Calculated properties

Ba7YF17 [F-43m]
functional: r²SCAN
self-trapping energy for holes: 1.67 eV
self-trapped hole level depth: 4.67 eV

FNaO₃Te [P2₁/c, monoclinic]
functional: r2SCAN+rVV10
self-trapping energy for holes: 1.13 eV
self-trapped hole level depth: 2.45 eV